{"formula": "amorphous Ta71N29", "xc": "DFT (r2SCAN)", "remark": "a learned potential made the glass; some cells are partly ordered", "constant-volume specific heat (harmonic approximation, 500 K) [kJ/(kg K)]": 0.177, "constant-volume specific heat (harmonic approximation, 600 K) [kJ/(kg K)]": 0.180}
{"formula": "Ti2S3Te", "sg": "No. 156", "case": "4 GPa", "xc": "HSE06+D3(BJ)", "electronic DOS in a window of about ±0.2 eV centered on the Fermi energy [states/eV per atom]": 0.228}
{"formula": "OsTlOCl4", "sg": "No. 12", "xc": "r2SCAN+rVV10 shifted to the HSE06 gap", "calculated absorption onset relative to the band gap [eV]": 0.06, "theoretical maximum power conversion efficiency of a 0.5 μm thick solar cell from direct absorption [%]": 30.1}
{"formula": "CuInSeS", "sg": "Cc", "case": "(110) surface, ending in Cu over S and, on the other side, ending in Se over In", "xc": "DFT (r2SCAN)", "mean surface energy γ [J/m2]": 0.45, "half the trace of the mean surface stress tensor (tensile positive) [N/m]": 0.0}
{"formula": "LuRu3O9 (lutetium ruthenium oxide)", "sg": "No. 11", "xc": "DFT (r2SCAN)", "molecular-field ordering temperature [K]": 627, "θ_CW [K]": -586}
{"formula": "Ta2MoN3 (tantalum molybdenum nitride)", "sg": "No. 190", "xc": "DFT (LDA)", "volume per atom [Å³/atom]": 10.9}
{"formula": "potassium hexafluororhenate(IV)", "sg": "No. 164", "xc": "DFT (r2SCAN)", "mean atoms-in-molecules (AIM) charge on K [e]": 0.92, "mean atoms-in-molecules (AIM) charge on Re [e]": 2.51, "mean atoms-in-molecules (AIM) charge on F [e]": -0.72}
{"formula": "C20H26N4O6", "sg": "P-1", "xc": "r2SCAN+rVV10", "first-neighbor distance r(H–N) [Å]": 1.02, "first-neighbor distance r(H–O) [Å]": 1.03, "first-neighbor distance r(C–H) [Å]": 1.08, "first-neighbor distance r(C–O) [Å]": 1.22, "first-neighbor distance r(C–N) [Å]": 1.33, "closest C–C contact distance [Å]": 1.39}